Computed values

Measurements on ZnTe (zincblende, F-43m) find a band gap of 2.3 eV. HSE06 gives zinc telluride (I4/m) a calculated band gap of 2.03 eV.

HSE06 predicts that Ba3FeSb2O9 (C2/m) has a calculated band gap of 0.00 eV.

r²SCAN gives F2N3Sc4 (C2/m) a calculated band gap of 0.00 eV.

HSE06 predicts that Er3PaRb3S8 (R-3m) (remark: 4f levels left out) has a calculated band gap of 1.87 eV.

HSE06 gives Cr4MnS8Zn (F-43m) a calculated band gap of 1.85 eV.

In the lab, CdS (phase not stated) shows a band gap of 2.42 eV (direct, bulk). HSE06 gives CdS (P3121) (remark: doubtful: the result may owe much to the strain of another method's geometry) a calculated band gap of 1.60 eV.

HSE06 predicts that La5U2S12 (C2/m) has a calculated band gap of 0.17 eV.

r2SCANh gives LiNbOsSn (F-43m) a calculated band gap of 1.01 eV.